Simulation summary

Task: estimate the r2SCAN meta-GGA result for bradleyite (Na3Mg(CO3)(PO4)).
Answer: highest polar LO phonon frequency 1595 1/cm

Task: estimate the r2SCAN meta-GGA result for cesium tetrafluoroberyllate (space group Pnma).
Answer: highest polar LO phonon frequency 864 1/cm

Task: estimate the r2SCAN and HSE06 result for Pb2GdAl3O8 (space group Pn-3m).
Answer: highest polar LO phonon frequency 953 1/cm

Q: What does r2SCAN+rVV10 and HSE06 give for Rb2MnS2 (space group Ibam)?
A: The highest polar LO phonon frequency is 319 1/cm.

Q: What does r2SCAN meta-GGA give for wurtzite boron arsenide?
A: The highest polar LO phonon frequency is 699 1/cm.
Measurements on BAs (zinc blende, F-43m) find a zone-centre LO phonon of 714 cm⁻¹ (Raman scattering).

Q: What does r2SCAN and HSE06 give for Cu2Mg7O9 (space group P-1)?
A: The highest polar LO phonon frequency is 722 1/cm.

Q: What does r2SCAN meta-GGA give for Sc2Se2S (space group C2/m)?
A: The highest polar LO phonon frequency is 432 1/cm.

Q: What does r2SCAN and r2SCAN+rVV10 give for Sr3Sn2As4 (space group P21/c)?
A: The highest polar LO phonon frequency is 246 1/cm.

Q: What does r2SCAN meta-GGA give for PbFCl-type zirconium oxysulfide?
A: The highest polar LO phonon frequency is 642 1/cm.

Q: What does r2SCAN+U and HSE06 give for KUSi2O7 (space group P4/mbm)?
A: The highest polar LO phonon frequency is 1224 1/cm.

Q: What does r2SCAN meta-GGA give for CsNa3P4O12·4H2O (space group Imm2)?
A: The highest polar LO phonon frequency is 3672 1/cm.

Task: estimate the r2SCAN meta-GGA result for PtIn6Ge2O9 (space group Fm-3m).
Answer: highest polar LO phonon frequency 758 1/cm

Task: estimate the r2SCAN meta-GGA result for U3O8(OH)2 (space group P-1).
Answer: highest polar LO phonon frequency 3583 1/cm

Task: estimate the r2SCAN and r2SCAN+rVV10 result for Sc2Te5O13 (space group P-1).
Answer: highest polar LO phonon frequency 838 1/cm

Task: estimate the r2SCAN+U and HSE06 result for Mn2(AsO4)(OH) (space group Pnnm).
Answer: highest polar LO phonon frequency 3752 1/cm

Q: What does r2SCAN meta-GGA give for LuBiO4 (space group C2/c)?
A: The highest polar LO phonon frequency is 639 1/cm.